[GFN1-xTB (tight binding)] Si [C2/m]: conventional cell volume (16 atoms) = 365.7 Å³
[r²SCAN] Ti₂ZrHfO₈ [Cm]: conventional cell volume = 318.6 Å³, number of formula units Z = 2
[r²SCAN] PdBa [P6₃/mmc]: unit cell volume = 310.0 Å³, number of formula units Z = 4
[r²SCAN] Zn₂LiCsSe₃ [P222₁]: cell volume = 350.8 Å³, number of formula units Z = 2, volume per atom = 25.06 Å³
[GGA-PBE] W₃In₂O₁₂ [R3]: volume of the unit cell (hexagonal axes, Z = 3) = 1088 Å³
[r²SCAN] SrLaCo [Cmcm]: unit cell volume = 404.4 Å³, number of atoms in the cell = 12
[r²SCAN] Mn₂NaAsS [I4mm]: conventional cell volume (10 atoms) = 214.8 Å³
[rSCAN] PtCoY₂C [P4/mmm]: volume of the unit cell (Z = 1) = 87.32 Å³